HSE06 with spin–orbit coupling predicts that InS (P63/mmc) has a undoped Seebeck coefficient (a, 900 K) of -802 μV/K.
HSE06 with spin–orbit coupling gives As1 Cu1 S1 Si1 (R3m) a undoped Seebeck coefficient (600 K) of -334 μV/K and a undoped Seebeck coefficient (900 K) of -262 μV/K.
r²SCAN with spin–orbit coupling predicts that Ca1 Cu1 Se1 Te2 Y1 (Cmcm) (remark: The undoped crystal's own electrons and holes change the coefficient by 10 μV/K or more up to 10¹⁹ per cm³ at 900 K, and the second set's often at heavier doping and lower temperature too. Those values hang on the gap, and on giving electrons and holes the same relaxation time. r2SCAN usually makes a gap too narrow. HSE06 gives these bands a gap of 1.01 eV) has a undoped Seebeck coefficient (a, 600 K) of -166 μV/K, a undoped Seebeck coefficient (a, 900 K) of -138 μV/K, a undoped Seebeck coefficient (b, 600 K) of 89 μV/K, a undoped Seebeck coefficient (b, 900 K) of 84 μV/K, a undoped Seebeck coefficient (c, 600 K) of 177 μV/K and a undoped Seebeck coefficient (c, 900 K) of 56 μV/K.
r²SCAN with spin–orbit coupling gives palladium(IV) oxide (PdO2) (Pnnm) (remark: The undoped crystal's own electrons and holes change the coefficient by 10 μV/K or more up to 10²⁰ per cm³ at 600 K and up to 10²¹ at 900 K, and the second set's often at heavier doping and lower temperature too. Those values, of which some even have their sign reversed, hang on the gap, and on giving electrons and holes the same relaxation time. r2SCAN usually makes a gap too narrow. HSE06 gives these bands a gap of 1.41 eV) a undoped Seebeck coefficient (300 K) of 107 μV/K, a undoped Seebeck coefficient (600 K) of -40 μV/K and a undoped Seebeck coefficient (900 K) of -81 μV/K.